Simulation summary

Hf2Be17 (No. 194)
functional: DFT-r2SCAN
resistivity times mean free path along worst axis: 22.7 ×10⁻¹⁶ Ω m²

ScMg5Ag4 (No. 123)
functional: DFT-r2SCAN
unscreened plasma energy of free electrons: 6.15 eV
least unscreened plasma energy over polarisations: 6.03 eV
lowest plasmon: 8.95 eV
plasmonic quality −ε1/ε2 at 633 nm: 0.75
sunlight absorbed by an opaque piece: 23 %
daylight through a 10 nm film: 25 %